Simulation summary

SnZrS3Se (space group P3m1) | PET-OMat-S+D3(BJ) (machine-learned potential) | volume of the unit cell 138.5 Å³ | number of atoms in the cell 6 | volume per atom 23.08 Å³
Al4Ag (space group R-3m) | r2SCAN+SOC | volume of the unit cell (hexagonal axes, 15 atoms) 242.8 Å³
PbBa2O3 (space group P-1) | HSE | volume of the unit cell (Z = 2) 273.5 Å³ | volume per atom 22.79 Å³
Sc3Sb (space group Pm-3n) | GGA-PBEsol | volume of the unit cell 175.2 Å³ | number of formula units Z 2